Calculated properties

Within HSE06, BaGe2As2 (P42mc) is found to have a unit-cell volume (20 atoms) of 536.4 Å³.
FeAs2O (Pmc21) was studied in r²SCAN+rVV10, where its unit-cell volume (8 atoms) equals 152.5 Å³.
Within r2SCAN, Ta2RhPt6 (C2/m) is found to have a unit-cell volume of 278.5 Å³ and a number of formula units Z of 2.
TaAlC2 (P63/mmc) was studied in r2SCAN, where its unit-cell volume (8 atoms) equals 83.20 Å³.